First-principles data

At the r2SCAN level, Er₃DyLi₄S₈ (space group R3̄m) shows a cell volume V (hexagonal axes) of 961.0 Å³ and a number of atoms in the cell of 48.

At the r2SCAN level, Ru₃W (space group P4/mmm) shows a cell volume V of 56.64 Å³, a number of formula units Z of 1 and a volume per atom of 14.16 Å³.

At the rVV10 level, Tl₂Au₂I₃Br₅ (space group P1) shows a cell volume V of 426.1 Å³ and a number of atoms in the cell of 12.

At the optB88-vdW level, RbPSe₃ (space group Immm) shows a cell volume V of 622.7 Å³ and a number of formula units Z of 4.